DFT results

We ran DFT (r2SCAN) on PrPdIn2 (I4mm, #107) and found that its unscreened Drude ħω_p is 1.36 eV, its minimum unscreened ħω_p over polarizations is 1.26 eV, its lowest plasmon energy is 12.04 eV, its total solar absorptance of an opaque surface is 43 %, its visible light transmittance of a 10 nm film is 21 % and its hyperbolic bandwidth is 0.00 eV.